Computed values

LaGe5 (Immm) was studied in DFT-r2SCAN, where its conventional cell volume (12 atoms) equals 254.2 Å³.
Within r2SCAN+rVV10, La7Ni4Sb3Te6 (P31m) is found to have a volume of the unit cell of 631.2 Å³ and a number of atoms in the cell of 20.
CH3Br (P21/c) was studied in PET-OMat-S+D3(BJ) (machine-learned potential), where its volume of the unit cell (20 atoms) equals 274.4 Å³.
the potassium sodium cadmium fluoride K4NaCd3F12 (Im-3m) was studied in DFT-r2SCAN, where its unit cell volume (Z = 2) equals 655.2 Å³.
the lutetium aluminum tantalum oxide LuAlTa2O8 (Imm2) was studied in DFT-PBEsol, where its unit cell volume (24 atoms) equals 276.9 Å³.
RbICl2 (Pa-3) was studied in DFT-r2SCAN, where its volume of the unit cell (Z = 4) equals 579.4 Å³ and its volume per atom equals 36.21 Å³.
the tantalum titanium silicide Ta3TiSi8 (C222) was studied in LAK, where its cell volume equals 350.1 Å³, its number of atoms in the cell equals 24 and its volume per atom equals 14.59 Å³.
Within PET-MAD-S 1.6 (machine-learned potential), Pd2GeSi (Pmc21) is found to have a conventional cell volume of 124.0 Å³ and a number of atoms in the cell of 8.
Within DFT-r2SCAN, the sodium lithium tin chloride NaLiSn2Cl6 (R3) is found to have a unit cell volume (hexagonal axes) of 841.4 Å³, a number of formula units Z of 3 and a volume per atom of 28.05 Å³.
intermetallic Ir2In5 (C2/c) was studied in DFT-PBEsol, where its unit cell volume equals 566.9 Å³ and its number of formula units Z equals 4.
Within PET-OMAD-S (machine-learned potential), the magnesium lead sulfide MgPb4S5 (Immm) is found to have a cell volume (Z = 2) of 482.6 Å³ and a volume per atom of 24.13 Å³.
Within DFT-PBE, intermetallic SrNiSn3 (I4mm) is found to have a volume of the conventional unit cell of 252.3 Å³, a number of formula units Z of 2 and a volume per atom of 25.23 Å³.
Within DFT-PBEsol, NbP (P-6m2) is found to have a unit cell volume (2 atoms) of 31.13 Å³ and a volume per atom of 15.56 Å³.
hcp Zn (P63/mmc) was studied in DFT-PBEsol, where its unit cell volume (2 atoms) equals 27.82 Å³ and its volume per atom equals 13.91 Å³.
Within DFT-r2SCAN, Fe7Ga (I4/mmm) is found to have a unit cell volume of 190.1 Å³ and a number of formula units Z of 2.
NdAgTe2 (P-3m1) was studied in HSEsol, where its unit cell volume equals 116.8 Å³ and its number of formula units Z equals 1.
Within PET-OMAD-S (machine-learned potential), InGaPSb (P2221) is found to have a volume of the conventional unit cell of 214.3 Å³ and a number of formula units Z of 2.
HfZrO4 (P21/m) was studied in SevenNet-0+D3(BJ) (machine-learned potential), where its conventional cell volume (12 atoms) equals 134.8 Å³ and its volume per atom equals 11.24 Å³.
Within DFT-PBEsol, the barium hafnium lead oxide Ba2HfPbO6 (P4/mmm) is found to have a volume of the conventional unit cell (10 atoms) of 149.9 Å³.
ScSbTi4O11 (Cm) was studied in DFT-PBEsol, where its cell volume equals 404.6 Å³ and its number of formula units Z equals 2.
Within DFT-HSE06, the beryllium niobium oxide Be2Nb2O7 (P-1) is found to have a unit-cell volume of 114.1 Å³ and a number of formula units Z of 1.
Within DFT-r2SCAN, NbZrN2 (P-6m2) is found to have a conventional cell volume (4 atoms) of 45.71 Å³.
rock-salt ZrN (Fm-3m) was studied in optB88-vdW, where its volume of the unit cell (8 atoms) equals 97.13 Å³.
Within DFT-PBEsol, intermetallic CaZnGa3 (I-4m2) is found to have a volume of the unit cell (Z = 2) of 187.3 Å³ and a volume per atom of 18.73 Å³.
the barium iron oxide Ba2Fe3O5 (Immm) was studied in DFT-r2SCAN, where its unit cell volume equals 283.2 Å³, its number of formula units Z equals 2 and its volume per atom equals 14.16 Å³.
Within r2SCAN+SOC, intermetallic CdAgCu (I4mm) is found to have a unit-cell volume of 97.22 Å³ and a number of formula units Z of 2.
Within PET-OMAD-S (machine-learned potential), AgSnSb (F-43m) is found to have a unit-cell volume (Z = 4) of 304.7 Å³.
Within DFT-r2SCAN, Ba9Mn7O20 (C2/c) is found to have a volume of the conventional unit cell of 2166 Å³ and a number of atoms in the cell of 144.
intermetallic YAuGa2 (Cmcm) was studied in DFT-r2SCAN, where its cell volume V equals 305.1 Å³ and its number of atoms in the cell equals 16.
PKU-5 (Al4B6O15) was studied in DFT-r2SCAN, where its unit cell volume (hexagonal axes) equals 734.2 Å³, its number of formula units Z equals 3 and its volume per atom equals 9.790 Å³.
Within DFT-r2SCAN, Cu2ZnSnS3Se (Cc) is found to have a unit cell volume (Z = 4) of 664.4 Å³ and a volume per atom of 20.76 Å³.
Rh3Te4 (C2/m) was studied in DFT-PBEsol, where its volume of the conventional unit cell equals 299.9 Å³ and its number of formula units Z equals 2.